In the lab, La2O3 (P-3m1) shows a bulk modulus of 113 GPa (A-type hexagonal). We ran DFT (r2SCAN) on hexagonal La2O3 and found that its bulk modulus is 122 GPa.
We ran HSE06 with spin–orbit coupling on B4HfIr3 in P63/m and found that its undoped conductivity over relaxation time (a, 300 K) is 91 ×10¹⁸ per Ω m s, its undoped conductivity over relaxation time (a, 600 K) is 84 ×10¹⁸ per Ω m s, its undoped conductivity over relaxation time (a, 900 K) is 78 ×10¹⁸ per Ω m s, its undoped conductivity over relaxation time (c, 300 K) is 240 ×10¹⁸ per Ω m s, its undoped conductivity over relaxation time (c, 600 K) is 240 ×10¹⁸ per Ω m s and its undoped conductivity over relaxation time (c, 900 K) is 240 ×10¹⁸ per Ω m s.
We ran hybrid DFT (HSE06) on ordered Ta0.5Nb0.5B2 in P6/mmm ((1+1) SL) and found that its elastic constant C44 is 235.2 GPa, its Poisson's ratio (Hill average) is 0.209, its longitudinal speed of sound in a polycrystal is 8.027 km/s, its transverse speed of sound in a polycrystal is 4.870 km/s and its elastic Debye temperature is 767.7 K.
We ran r2SCAN+rVV10 on ordered NbMoSe2.5Te1.5 in P3m1 and found that its formation energy is -0.67 eV/atom.
When MnCu2Zn in P4/mmm (-0.5% biaxial strain in the (001) plane) is calculated with MACE-MPA-0 (machine-learned potential) (remark: doubtful: it relaxed to a cell whose proportions differ from the given one's by over 8%), the volume is 13.1 Å³/atom.
When 1T-HfS2 in P-3m1 (pressurized to 4.5 GPa) is calculated with PET-MAD-S 1.6+D3(BJ) (machine-learned potential), the volume is 20.2 Å³/atom.
We ran DFT (r2SCAN) on AlRu3Sc2 in Cmmm and found that its interband ε2 (3 eV) is 14 and its interband ε2 (5 eV) is 13.
When AlCoU in P-62m ((0001) in-plane biaxial strain of +2.25%) is calculated with PBEsol+SOC, the magnetic moment is 0.32 μB/atom.
We ran DFT (r2SCAN) on AlGaScZr in P2/m and found that its plasma frequency is 3.81 eV, its rms Fermi velocity is 4.31 ×10⁵ m/s, its resistivity times mean free path is 15.5 ×10⁻¹⁶ Ω m², its lowest plasma frequency is 3.70 eV, its highest plasma frequency is 3.99 eV and its resistivity times mean free path along best axis is 14.9 ×10⁻¹⁶ Ω m².
We ran DFT (r2SCAN) on B7MoSiTi3 in Cmcm and found that its bulk modulus is 263 GPa.
We ran r2SCAN+rVV10 on MoSTe in P-3m1 and found that its lattice thermal conductivity in its best direction at 300 K by the Boltzmann equation in r2SCAN is 38.10 W/(m K).
We ran r2SCAN+rVV10 on amorphous As5Te58S37 (remark: a learned potential made the glass; this method failed its lab check; its conductivities tend to be low) and found that its Allen-Feldman thermal conductivity (100 K) is 0.133 W/(m K), its Allen-Feldman thermal conductivity (150 K) is 0.139 W/(m K), its Allen-Feldman thermal conductivity (200 K) is 0.141 W/(m K), its Allen-Feldman thermal conductivity (250 K) is 0.142 W/(m K), its Allen-Feldman thermal conductivity (400 K) is 0.144 W/(m K) and its Allen-Feldman thermal conductivity (500 K) is 0.144 W/(m K).